DFT results

Within r2SCAN, Hf3Cu4Ge4 [Immm, No. 71] is found to have a formation energy of -0.40 eV per atom.
Within HSE06, a Mn-for-W substitution (Mn_W) in 2H-tungsten diselenide is found to have a transition level above valence band (0/-1) of 0.93 eV and a transition level below conduction band (0/-1) of 0.59 eV.
Within r2SCAN+rVV10, Cs2Mg3SnAs4 [Cm, No. 8] is found to have a volume of 29.8 Å³ per atom.
Within GLLB-SC, Mg2Pb2P3As [C2] is found to have a hole mass (harmonic mean over directions) of 0.214 m_e.
Within r2SCAN+rVV10 shifted to the HSE06 gap, K3TbCl6 [P21/c, No. 14] is found to have a refractive index at long wavelengths of 1.62, an electronic permittivity of 2.62, a refractive index at 589 nm of 1.64, a birefringence at long wavelengths of 0.006, a birefringence at 589 nm of 0.006 and a Abbe number of 45.
Within r2SCAN with HSE06 band edges, an O-for-S substitution (O_S) in Bi3In4S10 [P-1, No. 2] (2i site, fractional coordinates 0.38, 0.38, 0.48, growth regime where this defect forms most readily) (remark: further charges may be stable) is found to have a formation energy with Fermi level at valence band top (charge +2) of 1.01 eV, a formation energy with Fermi level at valence band top (charge +1) of 0.56 eV, a formation energy with Fermi level at valence band top (charge 0) of 0.68 eV and a formation energy with Fermi level at valence band top (charge -2) of 3.50 eV.
C30H18N4O6 [P1, No. 1] was studied in r2SCAN+rVV10 shifted to the HSE06 gap, where its refractive index at 589 nm (at 24° from a) equals 1.81, its refractive index at 589 nm (at 47° from c) equals 1.97 and its refractive index at 589 nm (at 44° from c) equals 2.26.
Within PBEsol, the (10-10) Ca3PdIn3Ge2 surface [P-62m, No. 189] (12.6 Å thin film) is found to have a surface energy of 0.96 J/m².
Within r2SCAN, V8NH2 [C2/m, No. 12] is found to have a net magnetic moment of 0.00 μB per atom.
Ag2ZnSiSe4 [Pmn21, No. 31] was studied in SCAN (remark: doubtful: it includes the strain energy of another functional's geometry), where its formation energy equals -0.41 eV per atom.
Within r2SCAN+rVV10, Na2USnSe4 [P2/m, No. 10] is found to have a nearest neighbours (U–Se) of 2.79 Å, a nearest neighbours (Sn–Se) of 2.96 Å and a nearest neighbours (Na–Se) of 2.98 Å.
TaSe2I2 [C2/m, No. 12] was studied in r2SCAN+rVV10, where its mean Bader basin volume (Ta) equals 14.0 Å³, its mean Bader basin volume (Se) equals 28.3 Å³ and its mean Bader basin volume (I) equals 39.5 Å³.
Ca2In2S5 [P-3m1] (at 300 K) was studied in r2SCAN+rVV10, where its frequency below which heat is carried (50%) equals 65 cm-1 and its frequency below which heat is carried (90%) equals 118 cm-1.
Within r2SCAN, NH4LuP2O7 [P21/c, No. 14] is found to have a volume of 11.6 Å³ per atom.
Within r2SCAN+rVV10, Cs2Sb4S7 [P21/c, No. 14] is found to have an electron mass (at 20° from [101]) of 0.32 m_e, an electron mass (along b) of 0.83 m_e and an electron mass (at 17° from [10−1]) of 1.4 m_e.
NaRhGeO4 [Pmmn, No. 59] was studied in r2SCAN, where its volume equals 12.1 Å³ per atom.
Al3B8 [Pmmm] was studied in r2SCAN, where its net magnetic moment equals 0.00 μB per atom.
Within an optimally tuned hybrid, Pr3Ga3Ge2O10S3 [P-62c, No. 190] (structure from r2SCAN relaxation) (remark: 4f levels left out) is found to have a theoretical band gap of 5.60 eV.
V4GaC2As [P-6m2] was studied in r2SCAN, where its mean Bader charge (V) equals 1.28 e, its mean Bader charge (Ga) equals -0.64 e, its mean Bader charge (C) equals -1.79 e and its mean Bader charge (As) equals -0.92 e.
MgIrPdGa [Pmmm, No. 47] was studied in r2SCAN, where its shear modulus equals 49.8 GPa, its Young's modulus equals 136 GPa, its Poisson ratio equals 0.37, its density equals 11.3 g/cm³, its hydrostatic bulk modulus equals 169 GPa and its universal anisotropy index equals 7.6.
Within HSE12, Sr2CrNbO6 [C2/m, No. 12] (pressurized to 6 GPa) (remark: not the ground state) is found to have a lowest optical phonon at the zone centre (negative if imaginary) of 39.36 cm⁻¹.
The 237Np Mössbauer parameters of Rb4Ce3NpTe8 [R-3m, No. 166] was studied in r2SCAN+rVV10, where its isomer shift against NpAl2 (Np) equals 25 mm/s.
Within r2SCAN shifted to the HSE06 gap, BaB2Se4 [I4/m, No. 87] is found to have a refractive index at 589 nm (across c) of 2.40 and a refractive index at 589 nm (along c) of 2.59.
Within r2SCAN, Mg2PdAu6 [C2/m, No. 12] is found to have a bulk modulus of 130 GPa.
Sc2AuAl2 [P4/mbm] was studied in r2SCAN, where its elastic constant (C11) equals 135 GPa, its elastic constant (C12) equals 112 GPa, its elastic constant (C13) equals 57.3 GPa, its elastic constant (C33) equals 146 GPa, its elastic constant (C44) equals 71.5 GPa and its elastic constant (C66) equals 68.1 GPa.
vanadium(V) oxyfluoride [P21/c, No. 14] was studied in r2SCAN+rVV10, where its hole density of states mass equals 19 m_e, its effective density of valence states at 300 K equals 2.1e+21 per cm³ and its distance to the next valence band equals 0.00 eV.
Within r2SCAN + spin-orbit coupling, p-type transport in InAlN2 [Pna21, No. 33] is found to have a Seebeck coefficient at 300 K (doping 1e+18 per cm³) of 666 μV/K, a Seebeck coefficient at 300 K (doping 1e+19 per cm³) of 469 μV/K, a Seebeck coefficient at 300 K (doping 1e+20 per cm³) of 280 μV/K and a Seebeck coefficient at 300 K (doping 1e+21 per cm³) of 119 μV/K.
Within r2SCAN+U+rVV10, CoGa2Cl8 [C2/c] is found to have a largest spin moment within a sphere of 2.68 μB.
Within r2SCAN, Co3Zn [Fm-3m] is found to have a density of 8.87 g/cm³, an energy above competing phases of 62 meV/atom, a cohesive energy of 3.88 eV/atom and a states at Fermi level of 0.48 per eV per atom.
Within r2SCAN + spin-orbit coupling, electron transport in NbS2Br2 [P-1, No. 2] is found to have a Seebeck coefficient at 300 K (doping 1e+18 per cm³) of -608 μV/K, a Seebeck coefficient at 300 K (doping 1e+19 per cm³) of -410 μV/K, a Seebeck coefficient at 300 K (doping 1e+20 per cm³) of -215 μV/K and a Seebeck coefficient at 300 K (doping 1e+21 per cm³) of -53 μV/K.
Within r2SCAN, Y3O3S [R-3, No. 148] (at 300 kelvin) is found to have a frequency below which heat is carried in 100 nm grains (50%) of 93 cm-1 and a frequency below which heat is carried in 100 nm grains (90%) of 190 cm-1.
La6Ag2C [P21/c, No. 14] was studied in r2SCAN, where its nearest neighbours (La–C) equals 2.59 Å and its nearest neighbours (La–Ag) equals 3.10 Å.